Within PBEsol, HfZr2CN2 (P-3m1) is found to have a lowest Γ-point phonon frequency excluding acoustic modes (imaginary reported as negative) of 114.6 1/cm, an ab-plane electron-phonon resistivity at 300 K of 12.91 micro-ohm cm, an e-ph resistivity at 300 K (I ∥ c) of 15.85 micro-ohm cm, an electron-phonon coupling parameter of 0.571 and a conduction-electron mean free path at 300 K of 7.136 nm.

CuZnSTe (R3m) was studied in PET-OMat-S (machine-learned potential), where its lowest Γ-point phonon frequency excluding acoustic modes (imaginary reported as negative) equals 50.59 1/cm.